Computed values

| compound | space group | functional | volume of the unit cell [Å³] | number of formula units Z |
|---|---|---|---|---|
| AgCuTl2S4 | I-42m | r²SCAN | 382.8 | 2 |
| Ga2AlN3 | Immm | SevenNet-l3i5+D3(BJ) (machine-learned potential) | 109.2 | 2 |